1. AlTiB2O6 (C2/c): Boltzmann equation in r2SCAN+U coherence fraction κ_C/κ_L at 300 K (r2SCAN+U, BTE) 3.47 %, mean relative phonon linewidth at 300 K (BTE, r2SCAN+U) 0.87 %
2. BaAu2O4 (I41/a): Boltzmann equation in r2SCAN+U coherence fraction κ_C/κ_L at 300 K (r2SCAN+U, BTE) 1.90 %, lattice thermal conductivity anisotropy κ_max/κ_min at 300 K (r2SCAN+U, BTE) 1.23, κ_lat along the lowest-conductivity axis (T = 300 K, BTE, r²SCAN+U) 10.74 W/(m K), mean phonon Γ/ω (r2SCAN+U, 300 K) 1.5 %, κ_l,avg at T = 300 K from r²SCAN+U 11.55 W/(m K)